First-principles data

## monoclinic Ta4BeB7 (tantalum beryllium boride) (No. 5)
r2SCAN results
cell volume per atom: 9 Å^3/atom

## tetragonal cadmium diarsenide (No. 98), biaxially strained by -1.6% in the (001) plane
RPBE results
cell volume per atom: 27 Å^3/atom

## orthorhombic NH4Na2I3 (No. 44)
r2SCAN, of the electrons alone, at long wavelengths results
double refraction: 0.003
RI: 1.748

## Sr2MnO3Cl (P4/nmm), double counting: following, kelvin: 600
PBEsol+DMFT at 600 K, paramagnetic results
E_g (DMFT, paramagnetic): 1.0 eV
largest long-time local moment (z component, paramagnetic DMFT): 3.8 μ_B
largest single-axis instantaneous local moment from dynamical mean-field theory: 3.93 μ_B

## GeTe (P63mc)
r2SCAN+rVV10 results
mass density: 4.45 g cm⁻³
decomposition energy (negative if stable): 156 meV/atom
cohesive energy per atom: 3.20 eV atom⁻¹
measured: GeTe (R3m): density 6.14 g/cm³, cohesive energy 589 kJ/mol (heats of formation)

## orthorhombic LiCoGe2 (lithium cobalt germanide) (No. 63)
a learned potential, on a structure that the potential relaxed and DFT didn't results
V_MLIP (MLIP-relaxed geometry, not DFT-relaxed): 14.33 Å^3/atom
MLFF formation energy E_form of the MLFF-optimised structure without DFT re-optimisation: -0.205 eV atom⁻¹
machine-learned force field energy above the hull of competing phases (MLFF-optimised geometry, not optimised by DFT): 64 meV/atom

## NaCl-type potassium bromide
HSE06 results
theoretical smallest direct gap: 5.60 eV
measured: band gap 7.4 eV

## trigonal AlBNP (No. 156), biaxially strained by +1.6% in the (0001) plane
PW91 results
theoretical band-gap energy: 1.3 eV